[HSE] Ta2Co (I4/mcm), +2% biaxial strain in the (110) plane: E(ε) − E(0) = 8.145 meV per atom, mean biaxial stress (tension positive) = 4.375 GPa
[GGA-PBEsol] Sn2PtFeNb2 (I-42d), +1.5% equibiaxial strain in (100): E(ε) − E(0) = 7.282 meV per atom, mean biaxial stress (tension positive) = 4.131 GPa
[PET-MAD-S 1.6 (machine-learned potential)] Ti6O (P-31m), -1.2% equibiaxial strain in (11-20): E(ε) − E(0) = 2.954 meV per atom, mean biaxial stress (tension positive) = -2.562 GPa
[PET-OMat-S (machine-learned potential)] Ti4Bi2O11 (C2/m), biaxially strained by +2% in the (001) plane, cell otherwise fixed: E(ε) − E(0) = 10.00 meV per atom, mean biaxial stress (tension positive) = 6.007 GPa
[Tersoff (force field)] Si5C3 (R3m), ε_[0001] = +1%, uniaxial: E(ε) − E(0) = 1.393 meV per atom, uniaxial normal stress (compression negative) = 3.677 GPa
[PET-MAD-S 1.6 (machine-learned potential)] Ti2ZrPb3O9 (Pm), ε_[001] = +2.4%, uniaxial: E(ε) − E(0) = 2.959 meV per atom, uniaxial normal stress (compression negative) = 2.623 GPa
[MACE-MPA-0 (machine-learned potential)] BiIn (P4/nmm), ε_[110] = +1%, uniaxial: E(ε) − E(0) = 0.224 meV per atom, uniaxial normal stress (compression negative) = 0.231 GPa
[r²SCAN] WMoO6 (P4mm), biaxially strained by -3% in the (001) plane, cell otherwise fixed: E(ε) − E(0) = 41.50 meV per atom, mean biaxial stress (tension positive) = -16.02 GPa
[r²SCAN] MgMoN2 (P63/mmc), -4.5% biaxial strain in the (10-10) plane, other dimensions held: E(ε) − E(0) = 91.75 meV per atom, mean biaxial stress (tension positive) = -37.18 GPa
[PET-OMAD-S (machine-learned potential)] BiInO4 (P2/c), +1.5% equibiaxial strain in (001): E(ε) − E(0) = 3.883 meV per atom, mean biaxial stress (tension positive) = 3.145 GPa
[SevenNet-l3i5 (machine-learned potential)] AlTiRu (I4mm), sheared by +4.5% between the [110] and [001] axes: E(ε) − E(0) = 3.620 meV per atom, σ_shear = 1.921 GPa
[EAM (force field)] fluorite-type Al2Au, biaxially strained by -1.5% in the (111) plane, cell otherwise fixed: E(ε) − E(0) = 3.008 meV per atom, mean biaxial stress (tension positive) = -1.684 GPa
[PET-MAD-S 1.6 (machine-learned potential)] ZnS (P6_3mc), ε_[1-100] = +0.75%, uniaxial: E(ε) − E(0) = 0.315 meV per atom, uniaxial normal stress (compression negative) = 0.722 GPa
[EAM (force field)] PdCu2Al3 (P4/mmm), +1.6% biaxial strain in the (001) plane (remark: doubtful: it relaxed to a cell whose proportions differ from the given one's by over 8%): E(ε) − E(0) = 2.493 meV per atom, mean biaxial stress (tension positive) = 1.683 GPa
[PET-OMat-S (machine-learned potential)] Sn4Ni3 (C2/m), sheared by +2.4% between the [010] and [100] axes: E(ε) − E(0) = 1.372 meV per atom, σ_shear = 1.012 GPa
[r²SCAN] alpha-quartz SiO2 (P3_221), sheared by +4.5% between the [0001] and [11-20] axes: E(ε) − E(0) = 4.780 meV per atom, σ_shear = 2.626 GPa
[PET-MAD-S 1.6 (machine-learned potential)] GaAl6P4As3 (R3m), biaxially strained by +1.6% in the (0001) plane, cell otherwise fixed: E(ε) − E(0) = 6.056 meV per atom, mean biaxial stress (tension positive) = 2.752 GPa
[GGA-PBEsol] AgMgRbTe2 (I-4m2), ε_[001] = +1%, uniaxial: E(ε) − E(0) = 0.289 meV per atom, uniaxial normal stress (compression negative) = 0.299 GPa
[GFN1-xTB (tight binding)] AlB3N4 (P-4m2), biaxially strained by +3.6% in the (001) plane, cell otherwise fixed: E(ε) − E(0) = 36.47 meV per atom, mean biaxial stress (tension positive) = 20.95 GPa
[MEAM (force field)] Fe3Al (Fm-3m), +3.6% biaxial strain in the (111) plane, other dimensions held: E(ε) − E(0) = 32.00 meV per atom, mean biaxial stress (tension positive) = 10.90 GPa
[EAM (force field)] AlAgCo2 (P3m1), +2% strain along [1-100], no Poisson relaxation: E(ε) − E(0) = 3.384 meV per atom, uniaxial normal stress (compression negative) = 3.806 GPa
[r²SCAN] Ga2AsSb (P-4m2), +0.75% biaxial strain in the (001) plane: E(ε) − E(0) = 0.907 meV per atom, mean biaxial stress (tension positive) = 0.769 GPa
[r²SCAN] CsHgNO3Cl2 (P63/mmc), -0.5% biaxial strain in the (10-10) plane: E(ε) − E(0) = 0.213 meV per atom, mean biaxial stress (tension positive) = -0.141 GPa
[PET-MAD-S 1.6 (machine-learned potential)] SnSi4 (I-4m2), biaxially strained by +2% in the (001) plane, cell otherwise fixed: E(ε) − E(0) = 9.281 meV per atom, mean biaxial stress (tension positive) = 3.147 GPa
[GGA-PBEsol] Ca2CdPBi (Cmc2_1), ε_[100] = -0.75%, uniaxial: E(ε) − E(0) = 0.424 meV per atom, uniaxial normal stress (compression negative) = -0.621 GPa
[SevenNet-0 (machine-learned potential)] Mn2La2O5 (Pbam), sheared by +4.5% between the [001] and [010] axes: E(ε) − E(0) = 3.140 meV per atom, σ_shear = 1.475 GPa
[PET-OMat-S (machine-learned potential)] NiCoRuW (Pmmm), biaxially strained by +3% in the (001) plane, cell otherwise fixed: E(ε) − E(0) = 40.26 meV per atom, mean biaxial stress (tension positive) = 15.82 GPa
[r²SCAN] Sn2Ge5Te7 (R-3m), ε_[0001] = +1%, uniaxial: E(ε) − E(0) = 0.515 meV per atom, uniaxial normal stress (compression negative) = 0.676 GPa
[GGA-PBEsol] TaLi7O6 (R3), -0.75% equibiaxial strain in (11-20): E(ε) − E(0) = 0.605 meV per atom, mean biaxial stress (tension positive) = -1.415 GPa
[PET-OMat-S (machine-learned potential)] ZnMgO2 (P-4m2), biaxially strained by +2% in the (001) plane, cell otherwise fixed: E(ε) − E(0) = 7.672 meV per atom, mean biaxial stress (tension positive) = 4.788 GPa
[r²SCAN] MgCN2 (R-3m), +1% uniaxial strain along [0001]: E(ε) − E(0) = 1.258 meV per atom, uniaxial normal stress (compression negative) = 3.773 GPa
[MACE-MPA-0 (machine-learned potential)] NbPtCu4 (F-43m), +0.8% biaxial strain in the (110) plane: E(ε) − E(0) = 1.582 meV per atom, mean biaxial stress (tension positive) = 2.389 GPa